Formula  Space group  Theory  Result
CuHo2B4O10  P21/c, No. 14  r2SCAN+U  μ_net without 4f moments 1 μB per formula unit; magnetization excluding 4f moments 0.076 T
MnTmGe  P-62m, No. 189  r2SCAN meta-GGA  μ_net without 4f moments 0.00 μB per formula unit